{"formula": "Na2 P1 S4 Tl1", "sg": "I-42m", "xc": "PBEsol", "mean electron mass [m_e]": 1.17}
{"formula": "La2 N3 O1 Ta1", "sg": "Immm", "xc": "r2SCAN", "remark": "doubtful", "mean electron mass [m_e]": 0.31}
{"formula": "As1 B5 P3 Sb1", "sg": "R3m", "xc": "r2SCAN+D4+SOC", "remark": "doubtful: the gap is so narrow that the bands may be inverted", "mean electron mass [m_e]": 0.32}
{"formula": "Cu3 O5 Sr2", "sg": "Cmmm", "xc": "r2SCAN", "mean electron mass [m_e]": 3.10}
{"formula": "LiTi2(PO4)3", "sg": "R-3c", "xc": "r2SCAN", "mean electron mass [m_e]": 14.00}
{"formula": "Li3TlCl6", "sg": "R3", "xc": "r2SCAN", "mean electron mass [m_e]": 1.50}
{"formula": "Ga1 In1 Mg1 S4", "sg": "Imma", "xc": "r2SCAN", "mean electron mass [m_e]": 0.18}
{"formula": "C3H10NI", "sg": "P21/m", "xc": "r2SCAN+rVV10", "mean electron mass [m_e]": 1.10}
{"formula": "Al1 K1 O4 Si1", "sg": "I-4", "xc": "r2SCAN", "mean electron mass [m_e]": 0.51}
{"formula": "Ca1 O12 Sr3 V4", "sg": "P2/m", "xc": "r2SCAN+U", "mean electron mass [m_e]": 0.73}
{"formula": "Na2Cr2O7", "sg": "P-1", "xc": "r2SCAN", "mean electron mass [m_e]": 24.00}
{"formula": "strontium hexafluorotitanate", "sg": "R-3", "xc": "PBEsol", "remark": "doubtful", "mean electron mass [m_e]": 4.87}
{"formula": "C7H3F2As", "sg": "P21/m", "xc": "rVV10", "mean electron mass [m_e]": 2.62}
{"formula": "Al1 Ca1 Ga1 S4", "sg": "P4/nbm", "xc": "PBEsol", "mean electron mass [m_e]": 0.36}
{"formula": "Co1 H6 K1 Sr1", "sg": "F-43m", "xc": "r2SCAN", "mean electron mass [m_e]": 0.89}
{"formula": "NiAl2Cl8", "sg": "C2/c", "xc": "r2SCAN+U+rVV10", "mean electron mass [m_e]": 49.00}
{"formula": "C2H7N3O2", "sg": "P-1", "case": "at 1 GPa", "xc": "LDA", "mean electron mass [m_e]": 2.87}
{"formula": "Li1 Lu2 Nb1 O6", "sg": "P21/c", "case": "-0.8% biaxial strain in the (010) plane", "xc": "r2SCAN", "mean electron mass [m_e]": 1.29}
{"formula": "Bi2 Ca1 Ga1 O6", "sg": "R3", "xc": "r2SCAN", "mean electron mass [m_e]": 1.80}
{"formula": "F7 Rb1 V1 Zr1", "sg": "Cmcm", "xc": "r2SCAN+U", "mean electron mass [m_e]": 48.00}
{"formula": "Na2(HPO3F)2·5H2O", "sg": "C2/c", "xc": "r2SCAN+rVV10", "mean electron mass [m_e]": 0.56}
{"formula": "GeSb4S7", "sg": "P-3m1", "case": "-0.75% biaxial strain in the (0001) plane", "xc": "rev-vdW-DF2", "mean electron mass [m_e]": 0.20}
{"formula": "zinc titanium nitride", "sg": "P3m1", "xc": "GLLB-SC", "mean electron mass [m_e]": 1.96}
{"formula": "Cs2 Mg1 Se6 Y2 Zn1", "sg": "Amm2", "xc": "r2SCAN", "mean electron mass [m_e]": 0.61}